compound  symmetry  system  lab value  functional  remark  result
film of Rh(100) on LaRhO3(100)  -  -  -  r2SCAN+rVV10  -  shortest nearest-neighbour distance across the interface 1.97 Å; interface dipole potential step ΔV 1.06 eV
AgTaO2(SeO3)  Pbcm, No. 57  -  -  r2SCAN  -  occupation n_4d per Ag atom 9.9; normalized first moment of the occupied Ag 4d projected density of states about the VBM -1.52 eV; occupation n_5d per Ta atom 2.3; normalized first moment of the occupied Ta 5d projected density of states about the VBM -4.52 eV; occupation n_4p per Se atom 2.1; normalized first moment of the occupied Se 4p projected density of states about the VBM -5.40 eV
Sr2GaPaO6  P21/c  -  -  r2SCAN  -  occupation n_4s per Ga atom 0.6; normalized first moment of the occupied Ga 4s projected density of states about the VBM -5.61 eV; occupation n_4p per Ga atom 0.8; normalized first moment of the occupied Ga 4p projected density of states about the VBM -3.37 eV; occupation n_6d per Pa atom 1.8; normalized first moment of the occupied Pa 6d projected density of states about the VBM -2.86 eV
Ir2(SO4)3  R-3, No. 148  -  -  r2SCAN shifted to the HSE06 gap  -  no(589 nm) 1.93; nc(589 nm) 1.91
CuInS2  R3m, No. 160  neutral S vacancy (next to 3 Cu and 1 In), cell size N_atoms = 28  undoped CuInS2 (chalcopyrite, I-42d): band gap = 1.5 eV  HSE12s  -  computed maximum gap around the Fermi energy 1.265 eV; computed ε(lowest unoccupied) − ε(highest occupied) 1.265 eV
Mg3NiO4  Pm-3m  (100) surface, ending in MgNiO2 over Mg2O2, from the bulk band edges  -  HSE06  -  surface ionization potential 6.0 eV
MgV3O8  P21/c, No. 14  -  -  r2SCAN+U  -  effective density of states in the valence band at 300 K 1.2e+21 cm^-3; spacing between the uppermost valence band and the next one of like spin 0.00 eV; energy distance to the opposite-spin VBM 1.38 eV
CuAgSn8  C222, No. 21  -  -  PBEsol  -  frequency of the lowest Γ-point optical mode (negative values denote imaginary frequencies) 28.22 cm^-1
CaLa2YBi4  P2/m  -  -  r2SCAN+rVV10  -  D(EF) 0.47 per eV per atom
3R β-CuCNS  R3m, No. 160  Ti at the Cu position, 1 in every 16 substituted  -  r2SCAN  -  cell parameter a 3.792 Å; c-axis lattice parameter 16.48 Å; mean distance between the dopant and the closest atom 2.034 Å; relative change in mean atomic volume 0.889 %
Fe3B7O14  Cc, No. 9  -  -  r2SCAN+U  -  rigidity modulus 99.3 GPa; modulus of elasticity in tension 242 GPa; Poisson ratio (ν) 0.22; D_calc 3.54 g/cm³; B 141 GPa; universal elastic anisotropy index 0.17
Ba2HoTaO6  I4/m  -  -  r2SCAN  -  wavenumber shift per unit pressure of the highest-lying mode 6.2 cm-1/GPa; −d ln ω_max/d ln V 1.14; lowest mode Grüneisen constant from 50 cm-1 upwards 0.4; modulus of volume elasticity 150 GPa
Ta2NbSiC4  P3m1, No. 156  -  -  r2SCAN  -  cell parameter a 6.592 Å; c-axis lattice parameter 11.21 Å
amorphous 58.7Al2O3-41.3HfO2 (mol%)  -  -  -  r2SCAN+rVV10  a learned potential made the glass; this method failed its lab check; its conductivities tend to be low  Allen–Feldman thermal conductivity κAF at T = 100 K 0.411 W/m·K; Allen–Feldman thermal conductivity κAF at T = 150 K 0.646 W/m·K; Allen–Feldman thermal conductivity κAF at T = 200 K 0.835 W/m·K; Allen–Feldman thermal conductivity κAF at T = 250 K 0.979 W/m·K; Allen–Feldman thermal conductivity κAF at T = 400 K 1.23 W/m·K; Allen–Feldman thermal conductivity κAF at T = 500 K 1.31 W/m·K
perovskite CdVO3  -  -  -  r2SCAN+U  -  volume per atom 11 Å³ per atom
Sr2Bi2O2S3  C2/m, No. 12  -  -  r2SCAN  -  rigidity modulus 25 GPa; modulus of elasticity in tension 63 GPa
Fm-3m Th(110) on P-4m2 InGaSb2(112) [zincblende (110)]  -  -  -  r2SCAN+rVV10  this method failed a lab check: work of separation  work of interfacial separation 2.59 J/m^2
ordered Mg0.5Cd0.5Te  P3m1, No. 156  N at the Te position, Wyck. 1b, frac. coords. 1/3 2/3 0.12  -  HSE06  -  charge-state transition level (0/−) referenced to the VBM 0.24 eV; charge-state transition level (0/−) under the CBM 1.98 eV
Zr3Cu2Zn  P4/mmm  -  -  r2SCAN  -  mean Bader charge on zirconium atoms 1.20 e; mean Bader charge on copper atoms -1.26 e; mean Bader charge on zinc atoms -1.08 e
CoGaGe  F-43m  -  -  r2SCAN  -  Co–Ga nearest-neighbor distance 2.42 Å; Co–Ge nearest-neighbor distance 2.42 Å
brownmillerite Ca2Al2O5  -  -  -  r2SCAN  -  RMS atomic displacement (O, a axis, 298 K) 0.075 Å; rms displacement of O along the b axis at 298 K 0.074 Å; O c-axis RMS displacement at 298 K 0.079 Å
ZrTaCo2  Amm2, No. 38  -  -  r2SCAN  -  Weiss constant θ -126 K
Co2Ni8Ir  C2/m, No. 12  -  -  r2SCAN  -  N(EF) including spin-orbit coupling 0.93 per eV per atom; binding energy per atom relative to free atoms (SOC included) 4.74 eV atom⁻¹
InP4N7  Pmn21  holes  -  r2SCAN+SOC  -  thermoelectric power (TEP) at 600 K with doping of 1e+18 per cubic centimetre 737 μV K⁻¹; thermoelectric power (TEP) at 600 K with doping of 1e+19 per cubic centimetre 538 μV K⁻¹; thermoelectric power (TEP) at 600 K with doping of 1e+20 per cubic centimetre 341 μV K⁻¹; thermoelectric power (TEP) at 600 K with doping of 1e+21 per cubic centimetre 153 μV K⁻¹
TlSbP2S6  P21, No. 4  121Sb Mössbauer spectrum  -  r2SCAN+rVV10  -  chemical isomer shift of antimony with respect to InSb -6.72 mm/s; quadrupolar coupling constant at the Sb nucleus 6.25 mm/s; principal EFG component Vzz at the Sb site -14.3 ×10²¹ V/m²; Sb-site field-gradient asymmetry parameter 0.16
amorphous Zr18.18Al18.18O63.64  -  Sn at the Al position, site-averaged  -  HSE06  this method missed its lab check; a learned potential made the glass  0 → +1 charge transition level above the valence band top, atoms fixed in the relaxed structure of charge state 0 2.07 eV; vertical (Franck–Condon) 0 → +1 transition level below the CBM 3.21 eV; 0 → -1 charge transition level above the valence band top, atoms fixed in the relaxed structure of charge state 0 4.56 eV; vertical (Franck–Condon) 0 → -1 transition level below the CBM 0.71 eV; -1 → 0 charge transition level above the valence band top, atoms fixed in the relaxed structure of charge state -1 1.67 eV; vertical (Franck–Condon) -1 → 0 transition level below the CBM 3.60 eV
K2AlHF4(100) surface  P4/mmm, No. 123  -  -  r2SCAN  -  surface ionization potential 4.5 eV
HfTe(21-31) surface  P-6m2, No. 187  Hf termination above Te and, on the other side, Te termination above Hf  -  r2SCAN  -  surface energy averaged over both terminations 0.87 J/m^2; mean tensile surface stress τ (in-plane average) 1.4 N/m
Hf3Zr3AlSb2  P-62m, No. 189  -  -  r2SCAN  -  absorption cross section per unit volume of a small sphere in water from 400 to 700 nm 15 μm²/μm³; absorption cross section per unit volume of a small sphere in water from 700 to 1350 nm 3.7 μm²/μm³
film of NaYS2(0001) on BaAgSb(10-10)  -  -  -  r2SCAN+rVV10  -  work of interfacial separation 0.503 J/m^2; shortest nearest-neighbour distance across the interface 2.63 Å; interface dipole potential step ΔV -1.71 eV
ZrCuSi2  P4/nmm, No. 129  -  -  r2SCAN  -  frequency of the lowest Γ-point optical mode (negative values denote imaginary frequencies) 142.5 cm^-1
Sc3Co7B2  R-3m, No. 166  -  -  r2SCAN  -  relative change in magnetic moment per unit volumetric strain, (dM/M)/(dV/V) 1.65; B 162 GPa